hexagonal ScAg4In (P6/mmm, No. 191) was studied in r2SCAN meta-GGA, where its E_above_hull equals 94 meV per atom, its cohesive energy equals 3.11 eV/atom, its DOS at the Fermi level equals 0.54 per eV per atom, its band value of the electronic specific heat coefficient equals 7.68 mJ/(mol K²) and its density equals 8.51 g/cm3.